{"formula": "ordered Hf₀.₅Zr₀.₅O₂", "sg": "Pc, No. 7", "case": "complex formed by a substitutional Y impurity at the Hf site and a substitutional Ta impurity at the Hf site, ordered alloy structure", "xc": "r2SCAN", "remark": "some electrons of Ta_Hf–Y_Hf(-4) may be the host's own", "metastable ε(4−/3−) − Ev [eV]": 4.36}
{"formula": "bixbyite In2O3", "sg": "Ia-3", "case": "N on O's site next to interstitial H", "xc": "HSE06", "remark": "N_O–H_i(+4) may not be converged", "metastable ε(4+/5+) − Ev [eV]": 0.28, "metastable Ec − ε(4+/5+) [eV]": 2.32}
{"formula": "zinc-blende gallium(III) arsenide", "case": "complex formed by an As vacancy and a substitutional Zn impurity at the Ga site", "xc": "HSE06", "remark": "the host may rearrange around Zn_Ga–v_As(-2)", "metastable ε(2−/1−) − Ev [eV]": 1.11, "metastable Ec − ε(2−/1−) [eV]": 0.24}
{"formula": "baddeleyite (zirconium dioxide)", "case": "complex formed by the H interstitial and the H interstitial", "xc": "HSE06", "metastable ε(1+/2+) − Ev [eV]": 4.88, "metastable Ec − ε(1+/2+) [eV]": 0.32, "metastable ε(0/1+) − Ev [eV]": 2.12, "metastable donor ionization energy (0/1+) [eV]": 3.09, "metastable ε(2−/1−) − Ev [eV]": 3.37, "metastable Ec − ε(2−/1−) [eV]": 1.84}
{"formula": "alpha-Al2O3", "sg": "R-3c", "case": "vacancy of O next to a vacancy of O", "xc": "r2SCAN", "metastable ε(3+/4+) − Ev [eV]": 2.36, "metastable ε(2+/3+) − Ev [eV]": 1.91}
{"formula": "zircon-type ZrSiO₄", "case": "complex formed by a substitutional P impurity at the Si site and a substitutional Al impurity at the Si site", "xc": "r2SCAN", "metastable acceptor ionization energy (1−/0) [eV]": 5.26, "metastable ε(2−/1−) − Ev [eV]": 4.75}
{"formula": "cubic Y2O3", "sg": "Ia-3", "case": "Ge on Y's site next to interstitial O", "xc": "r2SCAN", "remark": "Ge_Y–O_i(-1) is lower with its parts further apart", "metastable acceptor ionization energy (1−/0) [eV]": 1.07, "metastable ε(2−/1−) − Ev [eV]": 3.41}
{"formula": "wurtzite GaN", "sg": "P63mc", "case": "B on Ga's site next to F on N's site", "xc": "HSE06", "metastable ε(0/1+) − Ev [eV]": 2.08, "metastable donor ionization energy (0/1+) [eV]": 1.11}